* iridium germanide (Ir3Ge4) (R-3m, rhombohedral): MACE-MPA-0 (machine-learned potential) conventional cell volume (hexagonal axes, 21 atoms) 356.1 Å³
* CoTeO4 (I41md, tetragonal): hybrid DFT (HSE06) cell volume V (Z = 4) 265.2 Å³, volume per atom 11.05 Å³
* niobium manganese gallium germanide (NbMn6Ga2Ge4) (P6/mmm, hexagonal): DFT (r2SCAN) cell volume V (Z = 1) 182.8 Å³
* cobalt aluminum germanide (Co2AlGe2) (P-3m1, trigonal): BEEF-vdW cell volume V (5 atoms) 69.40 Å³